DFT results

crystal & space group & theory & volume per atom [Å³ per atom] \\
\hline
HfNbMo2C4 & Cmmm & PBEsol & 11 \\
MgCd2S3 & Cmc21 & r2SCAN & 24 \\
LiAl3 & Cmmm & PBEsol & 16 \\
DyRhBi & P$\bar{6}$2m & r2SCAN & 22 \\